First-principles data

We ran r2SCAN meta-GGA on Cr₃MnNa₃S₈ (R3̄m, rhombohedral) and found that its volume of the unit cell (hexagonal axes, Z = 3) is 846.0 Å³.
When MgNa₄SiGeSe₆ (P1, triclinic) is calculated with SevenNet-l3i5 (machine-learned potential), the volume of the unit cell (13 atoms) is 321.9 Å³.
We ran r2SCAN meta-GGA on Al₂Cu₂PtIr (Fmm2, orthorhombic) and found that its volume of the unit cell (Z = 4) is 345.5 Å³.
We ran SevenNet-0 (machine-learned potential) on LaAs2O4I (P4/mmm) and found that its volume of the unit cell (8 atoms) is 144.6 Å³ and its volume per atom is 18.07 Å³.
We ran rev-vdW-DF2 on Ta2Te3 (C2/m) and found that its volume of the unit cell is 524.4 Å³, its number of atoms in the cell is 20 and its volume per atom is 26.22 Å³.
When Sn₄RhLa₂ (Amm2, orthorhombic) is calculated with PET-MAD-S 1.6 (machine-learned potential), the volume of the unit cell (Z = 2) is 377.6 Å³ and the volume per atom is 26.97 Å³.
We ran r2SCAN meta-GGA on Pd₄Pt₃Fe₄Mn (Pmmm, orthorhombic) (remark: not the ground state) and found that its volume of the unit cell (12 atoms) is 171.2 Å³.
We ran r2SCAN meta-GGA on Ta₄TiN₃ (R3̄m, rhombohedral) and found that its volume of the unit cell (hexagonal axes) is 297.4 Å³ and its number of formula units Z is 3.